formula  symmetry  method  result
LiRh2Sn  Fm-3m  linear response in PBEsol  dimensionless e-ph coupling constant 0.10
Na2Hg2S3  I213  hybrid DFT (HSE06)  calculated Eg (direct) 2.36 eV